Q: What does r²SCAN+rVV10 give for Co2TeSeBr2 (space group Pmm2)?
A: The Se 4p electron count per atom (filled states) is 4.4, the band center ε_4p − E_F of occupied Se states is -3.65 eV, the Br 4p electron count per atom (filled states) is 5.4 and the band center ε_4p − E_F of occupied Br states is -3.18 eV.

Q: What does r²SCANh give for α-quartz-type gallium orthoarsenate (space group P3121)?
A: The calculated energy gap is 5.19 eV.

Q: What does HSE06 + spin-orbit coupling give for conduction electrons in monoclinic Al2(PO4)(OH)3 (space group C2/m)?
A: The Seebeck coefficient at 600 K and a carrier concentration of 1e+18 cm⁻³ is -490 μV/K, the Seebeck coefficient at 600 K and a carrier concentration of 1e+19 cm⁻³ is -294 μV/K and the Seebeck coefficient at 600 K and a carrier concentration of 1e+20 cm⁻³ is -121 μV/K.

Task: estimate the r²SCAN+rVV10 result for pyrargyrite Ag3SbS3 (space group R3c).
Answer: K/G 5.36, longitudinal acoustic velocity 2.77 km/s, shear-wave speed c_s 1.07 km/s, Debye velocity 1.21 km/s, Debye temperature 129 K and minimum lattice thermal conductivity κ_min 0.35 W/mK